Computed values

MACE-MPA-0 (machine-learned potential) predicts that CCu2N2 (No. 139) has a cell volume V of 123.1 Å³ and a number of atoms in the cell of 10.

PBEsol predicts that At6Rb2Te (No. 87) has a cell volume V of 798.6 Å³ and a number of atoms in the cell of 18.

MACE-MPA-0 (machine-learned potential) predicts that NiSi (Immm) (remark: doubtful: it relaxed to a cell whose proportions differ from the given one's by over 8%) has a cell volume V of 99.01 Å³, a number of formula units Z of 4 and a volume per atom of 12.38 Å³.

PBE predicts that BH4Li (No. 137) has a cell volume V (12 atoms) of 104.2 Å³ and a volume per atom of 8.680 Å³.

optB88-vdW gives SiTi (No. 225) a cell volume V of 132.7 Å³, a number of formula units Z of 4 and a volume per atom of 16.58 Å³.

LAK gives InNbO6Sr2 (No. 123) a cell volume V of 142.5 Å³ and a number of atoms in the cell of 10.

r2SCAN gives InTaF6 (R-3) a cell volume V (hexagonal axes) of 457.2 Å³ and a number of atoms in the cell of 24.

PBEsol gives CuAlOS (R3m) a cell volume V (hexagonal axes) of 147.0 Å³, a number of atoms in the cell of 12 and a volume per atom of 12.25 Å³.

SevenNet-0 (machine-learned potential) predicts that MgPd2Ag (P4/mmm) (remark: doubtful: it relaxed to a cell whose proportions differ from the given one's by over 8%) has a cell volume V of 65.88 Å³, a number of formula units Z of 1 and a volume per atom of 16.47 Å³.

r2SCAN predicts that CaPa2HfO8 (P-42m) has a cell volume V (Z = 1) of 150.8 Å³.

PBEsol predicts that AlAs2B4P3 (No. 44) has a cell volume V of 279.4 Å³ and a number of formula units Z of 2.

r2SCAN gives CaLaMnNbO6 (Pc) a cell volume V of 255.0 Å³ and a number of atoms in the cell of 20.

PET-OMat-S (machine-learned potential) predicts that Mg2NbO3 (No. 164) has a cell volume V of 60.39 Å³ and a number of formula units Z of 1.

PET-OMat-S (machine-learned potential) predicts that Pt6STe5 (No. 8) has a cell volume V (24 atoms) of 552.8 Å³.

r2SCAN gives Co4CuNi4 (No. 139) a cell volume V (Z = 2) of 193.3 Å³.

r2SCAN gives FH2Na3 (No. 164) a cell volume V (6 atoms) of 78.60 Å³.